First-principles data

Task: estimate the DFT (PBEsol) result for MgB2SiO6 (R-3).
Answer: long-wavelength refractive index (mean over directions) 1.779 and birefringence (extraordinary less ordinary index) -0.113

Task: estimate the r2SCAN+D3(BJ)-ATM result for Lu3O4ScSe3 (Amm2, #38) (remark: doubtful).
Answer: long-wavelength refractive index (mean over directions) 4.045